Computed values

compound & space group & case & functional & result \\
\hline
MgSn$_3$Te$_4$ & P4/mmm, #123 & (100) surface plane, outermost layer MgSnTe$_2$, subsurface Sn$_2$Te$_2$ and, on the other side, outermost layer Sn$_2$Te$_2$, subsurface MgSnTe$_2$ & r2SCAN+rVV10 & mean surface energy γ 0.43 J/m2; mean direction-averaged surface stress (tensile positive) 0.5 N/m \\
S$_5$Y$_6$ & C2/m, #12 & (001) surface plane, outermost layer 2 S, subsurface 3 Y and, on the other side, outermost layer 3 Y, subsurface 3 S & r²SCAN & mean surface energy γ 1.20 J/m2; mean direction-averaged surface stress (tensile positive) 0.5 N/m \\
Hf8C4N & R-3m & (10-11) surface, ending in 4 Hf over C2N and, on the other side, ending in 2 C over 4 Hf & r²SCAN & mean surface energy γ 3.24 J/m2; mean direction-averaged surface stress (tensile positive) 0.3 N/m \\
Ca$_4$O$_9$Ta$_2$ & P2$_1$/c, #14 & (10$\bar{2}$) surface plane, outermost layer 2 O, subsurface O and, on the other side, outermost layer CaO, subsurface Ca$_2$O & r²SCAN & mean surface energy γ 1.26 J/m2; filled surface-state level above E$_v$ 0.69 eV; mean direction-averaged surface stress (tensile positive) 0.6 N/m \\
Lu$_4$O$_9$Sr$_3$ & R3, #146 & (10$\bar{1}$4) surface plane, outermost layer O, subsurface Sr and, on the other side, outermost layer Lu, subsurface O & r²SCAN & mean surface energy γ 1.37 J/m2; mean direction-averaged surface stress (tensile positive) 1.0 N/m \\
HfCo3B2 & P6/mmm & (10-10) surface, ending in HfCo over B and, on the other side, ending in B over 2 Co & r²SCAN & mean surface energy γ 3.01 J/m2; mean direction-averaged surface stress (tensile positive) 1.9 N/m \\
antiperovskite AlCe$_3$N & - & (100) surface plane, outermost layer Ce$_2$N, subsurface CeAl and, on the other side, outermost layer CeAl, subsurface Ce$_2$N & r²SCAN & mean surface energy γ 0.94 J/m2; mean direction-averaged surface stress (tensile positive) 0.7 N/m \\
C15 LaPt$_2$ & Fd$\bar{3}$m, #227 & (110) surface plane, outermost layer Pt, subsurface LaPt and, on the other side, outermost layer LaPt, subsurface Pt & r²SCAN & mean surface energy γ 1.43 J/m2; mean direction-averaged surface stress (tensile positive) 0.7 N/m \\
inverse Heusler GaMn$_2$Rh & F$\bar{4}$3m, #216 & (111) surface plane, outermost layer Mn, subsurface Ga and, on the other side, outermost layer Mn, subsurface Rh & r²SCAN & mean surface energy γ 1.62 J/m2; mean direction-averaged surface stress (tensile positive) 1.7 N/m \\
Au$_4$GeLa$_2$Si$_3$ & P$\bar{4}$m2, #115 & (100) surface plane, outermost layer LaAu$_2$Si$_2$, subsurface LaAu$_2$GeSi and, on the other side, outermost layer LaAu$_2$GeSi, subsurface LaAu$_2$Si$_2$ & r²SCAN & mean surface energy γ 1.05 J/m2; mean direction-averaged surface stress (tensile positive) 2.5 N/m \\
CrGe$_2$S$_{14}$Y$_6$ & P1, #1 & (001) surface plane, outermost layer S, subsurface S, Y, GeS, S, Y, YS, 2 S and Cr & r²SCAN & mean surface energy γ 0.63 J/m2; mean direction-averaged surface stress (tensile positive) 1.6 N/m \\
CdLu$_2$S$_4$ & Fd$\bar{3}$m, #227 & (100) surface plane, outermost layer half a plane of Cd, subsurface 2 S & r²SCAN & mean surface energy γ 0.68 J/m2; filled surface-state level above E$_v$ 0.36 eV; mean direction-averaged surface stress (tensile positive) 0.2 N/m \\
La4IrSe2S & P2/m & (100) surface, ending in La over La and IrSe and, on the other side, ending in SeS over La & r2SCAN+rVV10 & mean surface energy γ 1.36 J/m2; mean direction-averaged surface stress (tensile positive) -0.4 N/m \\
ordered InAs$_{0.875}$P$_{0.125}$ & F$\bar{4}$3m, #216 & (110) surface plane, outermost layer In$_4$As$_4$, subsurface In$_4$As$_3$P and, on the other side, outermost layer In$_4$As$_3$P, subsurface In$_4$As$_4$ & r2SCAN+rVV10 & mean surface energy γ 0.71 J/m2; mean direction-averaged surface stress (tensile positive) 0.5 N/m \\
CdIn4Sb4S & R3m & (10-11) surface, ending in half a plane of Sb over In and S and, on the other side, ending in half a plane of Sb over In and Sb & r2SCAN+rVV10 & mean surface energy γ 0.66 J/m2; mean direction-averaged surface stress (tensile positive) 0.6 N/m \\
HoCuPb & P63mc & (10-12) surface, ending in Cu over Pb and, on the other side, ending in Pb over Ho2Cu & r²SCAN & mean surface energy γ 1.14 J/m2; mean direction-averaged surface stress (tensile positive) 1.1 N/m \\
Ba$_4$SSe$_2$Te & Imma, #74 & (001) surface plane, outermost layer Ba$_2$SeS, subsurface Ba$_2$TeSe and, on the other side, outermost layer Ba$_2$TeSe, subsurface Ba$_2$SeS & r2SCAN+rVV10 & mean surface energy γ 0.41 J/m2; filled surface-state level above E$_v$ 0.29 eV; mean direction-averaged surface stress (tensile positive) 0.6 N/m \\
B$_4$Rh$_4$Th & P4$_2$/nmc, #137 & (100) surface plane, outermost layer B, subsurface 2 Rh and, on the other side, outermost layer ThRh$_2$B$_2$, subsurface B & r²SCAN & mean surface energy γ 2.24 J/m2; mean direction-averaged surface stress (tensile positive) 1.5 N/m \\
Mn3Si & Fm-3m & (111) surface, ending in Mn over Mn and Si and, on the other side, ending in Mn over Si & r²SCAN & mean surface energy γ 1.74 J/m2; mean direction-averaged surface stress (tensile positive) -0.2 N/m \\
BiO$_6$SbZn$_2$ & R3, #146 & (11$\bar{2}$0) surface plane, outermost layer O, subsurface 2 O and BiZn$_2$Sb and, on the other side, outermost layer 2 O, subsurface O and BiZn$_2$Sb & r²SCAN & mean surface energy γ 0.99 J/m2; offset of the empty surface band minimum below the bulk CBM 0.16 eV; mean direction-averaged surface stress (tensile positive) 1.7 N/m \\
GaNbO$_6$Sr$_2$ & I4/m, #87 & (001) surface plane, outermost layer Sr$_2$O$_2$, subsurface GaNbO$_4$ and, on the other side, outermost layer GaNbO$_4$, subsurface Sr$_2$O$_2$ & r²SCAN & mean surface energy γ 1.28 J/m2; filled surface-state level above E$_v$ 0.82 eV; mean direction-averaged surface stress (tensile positive) 2.4 N/m \\
La$_3$MgO & Pm$\bar{3}$m, #221 & (111) surface plane, outermost layer La$_3$Mg, subsurface O and, on the other side, outermost layer O, subsurface La$_3$Mg & r2SCAN+rVV10 & mean surface energy γ 1.10 J/m2; mean direction-averaged surface stress (tensile positive) 0.0 N/m \\
Al$_2$B$_2$Co$_3$ & Cmmm, #65 & (010) surface plane, outermost layer Co, subsurface B and, on the other side, outermost layer Al, subsurface Co & r²SCAN & mean surface energy γ 1.94 J/m2; mean direction-averaged surface stress (tensile positive) 1.0 N/m \\
AlC$_2$GaMn$_4$ & P$\bar{6}$m2, #187 & (10$\bar{1}$1) surface plane, outermost layer Ga, subsurface Mn and C and, on the other side, outermost layer Mn, subsurface C & r²SCAN & mean surface energy γ 1.69 J/m2; mean direction-averaged surface stress (tensile positive) 1.2 N/m \\